Q: What does HSE give for lithium lead iodide [No. 11]?
A: The calculated band gap is 3.34 eV.

Q: What does r²SCAN+rVV10 give for Sr₃ZnO [No. 221]?
A: The calculated band gap is 0.00 eV.